DFT results

When Zr (space group Fm-3m) is calculated with PET-MAD-S 1.6 (machine-learned potential), the cell volume (4 atoms) is 94.50 Å³ and the volume per atom is 23.63 Å³.
We ran rVV10 on Zr3S2Se2Te2 (space group C2, no. 5) and found that its cell volume is 496.9 Å³ and its number of atoms in the cell is 18.
When Cs2N3Cl (space group P4/mbm, no. 127) is calculated with PET-MAD-S 1.6 (machine-learned potential), the cell volume (Z = 2) is 314.0 Å³.
When Na2SnAs2Se6 (space group P-3, no. 147) is calculated with r2SCAN+rVV10, the cell volume is 279.9 Å³ and the number of atoms in the cell is 11.
We ran vdW-DF2 on Zr2Ag (space group I4/mmm, no. 139) and found that its cell volume is 136.4 Å³ and its number of atoms in the cell is 6.
We ran PET-MAD-S 1.6 (machine-learned potential) on HgZnS2 (space group P63mc, no. 186) and found that its cell volume is 362.4 Å³ and its number of formula units Z is 4.
We ran MACE-MPA-0 (machine-learned potential) on Eu2O2S (space group P-3m1, no. 164) and found that its cell volume (Z = 1) is 91.02 Å³ and its volume per atom is 18.20 Å³.
When Li (space group Fm-3m) is calculated with DFT-PBE, the cell volume (4 atoms) is 81.02 Å³.